Formula; Symmetry; Theory; net magnetic moment μ [μ_B/atom]
Nb8Si; Immm; r2SCAN meta-GGA; 0.00
BaIrGa3; Imma; r2SCAN meta-GGA; 0.00